Calculated properties

NdTe2 in P4/nmm, tetragonal by r²SCAN+rVV10 (remark: 4f levels left out) -> formation energy relative to the convex hull 12 meV per atom, DOS(E_F) 0.18 per eV per atom, bare Sommerfeld coefficient 1.29 mJ/(mol K²), D_calc 7.22 g/cc, formation enthalpy with spin-orbit coupling -1.480 eV per atom
ZrTiWTe6 in P312, trigonal by PBEsol+DMFT -> Sommerfeld coefficient γ 15.165 mJ/(mol K²)